Calculated properties

GGA-PBEsol gives Zr$_3$N$_4$ [Fd-3m] a unit cell volume of 750.5 Å³, a number of atoms in the cell of 56 and a volume per atom of 13.40 Å³.
r²SCAN predicts that ThFe$_2$Al [Pmma] has a unit cell volume of 145.4 Å³ and a number of formula units Z of 2.
LDA predicts that CaAgAs [P6$_3$mc] has a unit cell volume of 121.8 Å³ and a number of atoms in the cell of 6.
r²SCAN predicts that Mg$_2$NbN$_3$ [C2/m] has a unit cell volume (24 atoms) of 249.8 Å³.
rVV10 predicts that HfTi2S6 [P-31m] has a unit cell volume (Z = 1) of 185.8 Å³.
PET-OMat-S (machine-learned potential) gives Tl2BiSbS4 [C2/m] a unit cell volume (16 atoms) of 432.6 Å³ and a volume per atom of 27.04 Å³.
PET-OMat-S (machine-learned potential) predicts that α-NiS [P6$_3$/mmc] has a unit cell volume (4 atoms) of 53.32 Å³.
SCAN predicts that Na$_2$CaSbH [P4/mmm] has a unit cell volume (Z = 1) of 108.0 Å³.
MACE-MPA-0 (machine-learned potential) predicts that IrMn$_7$ [Fm-3m] has a unit cell volume (Z = 4) of 377.5 Å³.
HSEsol predicts that TaIBr$_4$ [P-1] has a unit cell volume of 421.3 Å³ and a number of formula units Z of 2.
LDA predicts that Hf3Si2 [P4/mbm] has a unit cell volume of 171.9 Å³, a number of atoms in the cell of 10 and a volume per atom of 17.19 Å³.
AM05 predicts that AuAg2In [I4/mmm] has a unit cell volume (8 atoms) of 142.0 Å³ and a volume per atom of 17.75 Å³.
r2SCAN+rVV10 predicts that Eu$_7$Er$_8$TaTe$_{16}$ [R-3m] has a unit cell volume (hexagonal axes, Z = 3) of 2860 Å³ and a volume per atom of 29.79 Å³.
GGA-PBE gives CrMoCN [P3m1] (remark: doubtful) a unit cell volume of 37.18 Å³, a number of atoms in the cell of 4 and a volume per atom of 9.295 Å³.
r²SCAN gives SrTaON$_2$ [C2/m] a unit cell volume (Z = 4) of 318.2 Å³ and a volume per atom of 15.91 Å³.
r2SCAN+rVV10 predicts that UNbO4(OH)2 [Pc] has a unit cell volume of 240.8 Å³ and a number of formula units Z of 2.
GGA-PBE predicts that TiV$_2$NbSi$_8$ [Pmm2] has a unit cell volume of 167.2 Å³, a number of formula units Z of 1 and a volume per atom of 13.93 Å³.
GGA-PBEsol predicts that CdP$_4$ [P2$_1$/c] has a unit cell volume (Z = 2) of 200.7 Å³.
MACE-MPA-0 (machine-learned potential) predicts that ZrPd2In [P4/mmm] has a unit cell volume of 74.75 Å³ and a number of formula units Z of 1.
r²SCAN predicts that PaCoRuSi2 [I-4m2] has a unit cell volume of 154.6 Å³, a number of atoms in the cell of 10 and a volume per atom of 15.46 Å³.
GAM predicts that ordered PbTe$_{0.5}$Se$_{0.5}$ [Pmmm] has a unit cell volume of 427.3 Å³ and a number of atoms in the cell of 12.
r2SCAN+D3(BJ) gives C$_4$H$_{20}$Cl$_6$Ir$_2$O$_6$ [P-1] a unit cell volume of 416.3 Å³ and a number of formula units Z of 1.
r²SCAN predicts that Ti$_2$GeO$_6$ [Pbcn] has a unit cell volume (Z = 4) of 354.6 Å³ and a volume per atom of 9.850 Å³.
r²SCAN predicts that PbHf$_2$SiO$_8$ [Pm] has a unit cell volume (Z = 1) of 139.2 Å³.